VSi [Fm-3m] | GGA-PBEsol | volume of the conventional unit cell: 113.2 Å³ | number of atoms in the cell: 8 | volume per atom: 14.15 Å³
Al1 C1 Ti2 Y1 [P4/mmm] | r²SCAN | volume of the conventional unit cell (Z = 1): 86.24 Å³
Pb3SeTe2 [P-3m1] | PET-OMAD-S (machine-learned potential) | volume of the conventional unit cell: 190.4 Å³ | number of formula units Z: 1
C4 Hf5 O1 [R$\bar{3}$m] | SevenNet-0 (machine-learned potential) | volume of the conventional unit cell (hexagonal axes, Z = 3): 372.3 Å³ | volume per atom: 12.41 Å³
Zr6N6TeS2 [P-31m] | r²SCAN | volume of the conventional unit cell (15 atoms): 231.0 Å³
As1 La1 P1 Pd2 [I4mm] | SevenNet-0 (machine-learned potential) | volume of the conventional unit cell (Z = 2): 190.7 Å³ | volume per atom: 19.07 Å³
P2 Se6 Sn1 [R3] | HSE | volume of the conventional unit cell (hexagonal axes): 798.9 Å³ | number of atoms in the cell: 27
Cs1 Nb3 O10 Ra2 [P4/mmm] | r²SCAN | volume of the conventional unit cell: 257.4 Å³ | number of formula units Z: 1 | volume per atom: 16.09 Å³
Fe2 Ni2 Pt1 [Cm] | MACE-MPA-0 (machine-learned potential) | volume of the conventional unit cell (10 atoms): 125.2 Å³ | volume per atom: 12.52 Å³
Ti2Mo4In [Pnma] | r²SCAN | volume of the conventional unit cell: 459.8 Å³ | number of formula units Z: 4
S1 Sb2 Te2 [R3m] | MACE-MPA-0+D3(BJ) (machine-learned potential) | volume of the conventional unit cell (hexagonal axes, 15 atoms): 425.8 Å³ | volume per atom: 28.39 Å³
Fe3 S8 Ta3 [R$\bar{3}$m] | GGA-PBE | volume of the conventional unit cell (hexagonal axes): 748.8 Å³ | number of formula units Z: 3
S2 Te1 Zn3 [P6$_{3}$mc] | SevenNet-l3i5 (machine-learned potential) | volume of the conventional unit cell (12 atoms): 280.6 Å³
Al2 Au1 [I4/mcm] | GGA-PBEsol | volume of the conventional unit cell (12 atoms): 206.1 Å³
O3 Se1 Zn4 [P$\bar{4}$3m] | AM05 | volume of the conventional unit cell (Z = 1): 111.7 Å³
C1 Mo2 N2 Nb1 [P$\bar{6}$m2] | PET-OMat-S (machine-learned potential) | volume of the conventional unit cell: 63.30 Å³ | number of atoms in the cell: 6 | volume per atom: 10.55 Å³